DFT results

crystal; symmetry; method; result
C22H38F6MnN8O4P; P-1, no. 2; r2SCAN+rVV10; "energy above hull (E_hull) 227 meV atom⁻¹; energy of cohesion 4.47 eV atom⁻¹; theoretical density 1.63 g cm⁻³"
Y3InSe6; Cmc2_1, no. 36; r2SCAN+rVV10; "energy above hull (E_hull) 16 meV atom⁻¹; energy of cohesion 4.99 eV atom⁻¹; theoretical density 5.35 g cm⁻³"
C9H5O5Re; P-1, no. 2; r2SCAN+rVV10; "energy above hull (E_hull) 240 meV atom⁻¹; energy of cohesion 5.63 eV atom⁻¹; theoretical density 2.73 g cm⁻³; ΔH_f (incl. SOC) -0.460 eV atom⁻¹"
Y6OsI10; P-1; r2SCAN+rVV10; "energy above hull (E_hull) 0.0 meV atom⁻¹; energy of cohesion 4.29 eV atom⁻¹; theoretical density 5.27 g cm⁻³; ΔH_f (incl. SOC) -1.378 eV atom⁻¹"